With DD-RSH-CAM, we obtain for S replacing Se (S$_{Se}$) in Th$_{2}$N$_{2}$Se (space group P-3m1, no. 164) (1 out of 6) a theoretical maximum bandgap in the neighbourhood of the Fermi energy of 2.595 eV and a theoretical energy of the lowest unoccupied state relative to the highest occupied state of 2.595 eV. With M06-SX, we obtain for SrSn2Te3 (space group Pmc21) a theoretical maximum bandgap in the neighbourhood of the Fermi energy of 1.030 eV and a theoretical energy of the lowest unoccupied state relative to the highest occupied state of 1.030 eV. With DFT (PBEsol), we obtain for Hg replacing Zn (Hg$_{Zn}$) in BaZnP$_{2}$O$_{7}$ (space group P-1, no. 2) (1 out of 4) (remark: doubtful: the cell isn't fully relaxed) a theoretical maximum bandgap in the neighbourhood of the Fermi energy of 3.403 eV and a theoretical energy of the lowest unoccupied state relative to the highest occupied state of 3.403 eV. With HSE06 hybrid DFT, we obtain for Cu replacing Cd (Cu$_{Cd}$) (site 2 of 2) in Cd$_{2}$B$_{2}$O$_{5}$ (space group P-1, no. 2) (1 out of 8) a theoretical maximum bandgap in the neighbourhood of the Fermi energy of 3.970 eV, a theoretical energy of the lowest unoccupied state relative to the highest occupied state of 3.970 eV, a net magnetic moment of the simulation cell (spin only) of 1 Bohr magnetons and a maximum local spin moment of 0.784 Bohr magnetons.